DFT results

1. Rb$_2$AgF$_3$ (C2/c): DFT (r2SCAN) average electron effective mass 0.76 mₑ
2. Na$_3$LaAc$_2$Te$_6$ (C2/m): r²SCAN + spin-orbit coupling SOC-corrected r2SCAN band gap 1.70 eV
3. LaPt3As (I4mm): DFT (r2SCAN) 5d-projected electron count per La site in the occupied bands 2.1, centroid of the occupied La 5d PDOS (E$_F$ = 0) -3.23 eV, 4f-projected electron count per La site in the occupied bands 0.2, centroid of the occupied La 4f PDOS (E$_F$ = 0) -2.26 eV, 5d-projected electron count per Pt site in the occupied bands 8.9, centroid of the occupied Pt 5d PDOS (E$_F$ = 0) -3.57 eV
4. PbSn2Te2Se (C2): MS-PBEl (remark: doubtful: it includes the strain energy of another functional's geometry) enthalpy of mixing ΔH$_{mix}$ from the Immm end members PbSn$_2$Te$_3$ and PbSn$_2$Se$_3$ 11.05 meV/atom